[HSE06] UB2 (P6/mmm): unit cell volume = 33.36 Å³, number of atoms in the cell = 3, volume per atom = 11.12 Å³
[PBE] BiTaLi₂N₄ (C2/m): unit cell volume (16 atoms) = 193.5 Å³, volume per atom = 12.09 Å³